Simulation summary

Formula & Symmetry & System & Method & Result \\
\hline
Y2SnGe2 & P4/mbm, tetragonal & - & r2SCAN & unscreened Drude plasma frequency ħω_p 3.68 eV; minimum principal-axis bare plasma energy ħω_p,min 3.52 eV; lowest volume plasmon energy E_p 14.96 eV; LSPR quality factor −ε′/ε″ (λ = 633 nm) 0.37; solar absorptance of an opaque sample 40 %; visible light transmittance of a 10 nm film 24 % \\
Ca8GaGe2 & C2/m, monoclinic & - & r2SCAN & K_0 28 GPa \\
Zn4Se3S & P-43m & (110) surface, ending in Zn2SeS over Zn2Se2, from the bulk band edges & r2SCAN & surface ionization potential (IP) 6.0 eV \\
Ru8Ir & I4/mmm, tetragonal & - & r2SCAN & volume 14 Å3/atom \\